First-principles data

When RbHfSe₂F [P2₁/m, #11] is calculated with r²SCAN+rVV10, the electron mass (along b) is 0.23 m_e and the electron mass (along c) is 5.8 m_e.

We ran r²SCAN on Cu2HgSiS4 [I-42m] and found that its electron mass (in the ab plane) is 0.19 m_e and its electron mass (along c) is 0.27 m_e.

We ran r²SCAN on Bi₂CmO₄Cl [P4/mmm, #123] and found that its electron mass (in the ab plane) is 0.25 m_e and its electron mass (along c) is 0.51 m_e.

When AlThSbO₆ [P312, #149] is calculated with r²SCAN, the electron mass (in the ab plane) is 0.72 m_e and the electron mass (along c) is 0.61 m_e.

We ran r²SCAN on CdP2 [Pna21] and found that its electron mass (along c) is 0.49 m_e, its electron mass (along b) is 0.63 m_e and its electron mass (along a) is 1.0 m_e.

We ran r²SCAN on LiBePO4 [R3] and found that its electron mass (in the ab plane) is 0.60 m_e and its electron mass (along c) is 0.58 m_e.

When CsCuMnCl₅ [C2/c, #15] is calculated with r²SCAN+U+rVV10, the electron mass (at 11° from [101]) is 1.3 m_e, the electron mass (along b) is 1.7 m_e and the electron mass (at 3° from [10−1]) is 4.6 m_e.

We ran r²SCAN+rVV10 on K₅AuO₂Br₂ [Pbam, #55] and found that its electron mass (along c) is 0.72 m_e, its electron mass (along b) is 0.74 m_e and its electron mass (along a) is 1.3 m_e.

When LiNbO3-type FeScO₃ is calculated with r²SCAN+U, the electron mass (in the ab plane) is 10 m_e and the electron mass (along c) is 10 m_e.

When C₁₀H₆OS₂ [P2₁2₁2₁, #19] is calculated with r²SCAN+rVV10, the electron mass (along a) is 3.2 m_e, the electron mass (along c) is 14 m_e and the electron mass (along b) is 27 m_e.

We ran r²SCAN on Na₂Li(NH₂)₃ [P4₂/m, #84] and found that its electron mass (in the ab plane) is 0.47 m_e and its electron mass (along c) is 0.52 m_e.

When K₂CoV₂O₇ [P-42₁m, #113] is calculated with r²SCAN+U, the electron mass (in the ab plane) is 15 m_e and the electron mass (along c) is 35 m_e.

We ran r²SCAN+rVV10 on La4AsN2Te2 [C2/m] and found that its electron mass (at 6° from c) is 2.2 m_e, its electron mass (along b) is 7.8 m_e and its electron mass (at 6° from the normal to the bc plane) is 11 m_e.

When NaGaBr₄ [Pnma, #62] is calculated with r²SCAN+rVV10, the electron mass (along b) is 0.39 m_e, the electron mass (along a) is 0.70 m_e and the electron mass (along c) is 0.71 m_e.